Simulation summary

CaPtF6 (R-3) / r²SCAN + SOC / r²SCAN bandgap including SOC: 2.99 eV
orthorhombic PtBa3S2 (Immm, #71) / r²SCAN + SOC / r²SCAN bandgap including SOC: 2.08 eV